| Crystal | Symmetry | Theory | Remark | Result |
|---|---|---|---|---|
| Sr6AsPSb2 | Pmm2 | hybrid DFT (HSE06) | - | unit cell volume 350.1 Å³; number of formula units Z 1; volume per atom 35.01 Å³ |
| trigonal Sn$_{3}$SeTe$_{2}$ | P$\bar{3}$m1 | LAK | - | unit cell volume (Z = 1) 197.7 Å³ |
| ZrVSe4 | P2/m | r2SCAN+rVV10 | - | unit cell volume 137.8 Å³; number of atoms in the cell 6 |
| trigonal magnesium cadmium zinc oxide (MgCdZn$_{4}$O$_{6}$) | P3 | DFT (PBEsol) | - | unit cell volume (Z = 1) 149.9 Å³ |
| tetragonal Ba$_{2}$Ca$_{2}$InGa$_{3}$Al$_{4}$ | I4mm | DFT (PBEsol) | - | unit cell volume 609.2 Å³; number of formula units Z 2 |
| trigonal PbHgSSe | P3m1 | DFT (PBEsol) | doubtful | unit cell volume 126.9 Å³; number of formula units Z 1 |
| tetragonal cadmium zinc sulfide (CdZnS$_{2}$) | I$\bar{4}$2d | DFT (LDA) | - | unit cell volume 335.0 Å³; number of formula units Z 4 |
| orthorhombic BaCO$_{3}$ | Pnma | PET-OMat-S+D3(BJ) (machine-learned potential) | - | unit cell volume 311.1 Å³; number of formula units Z 4 |